Calculated properties

With r2SCAN+rVV10, we obtain for CuNb2S6 (space group C2/m) an interlayer distance in the bulk crystal of 5.91 Å and a shortest interlayer contact of 3.42 Å. With r2SCAN+rVV10, we obtain for YSBr (space group Pmmn) an interlayer distance in the bulk crystal of 8.01 Å and a shortest interlayer contact of 3.84 Å.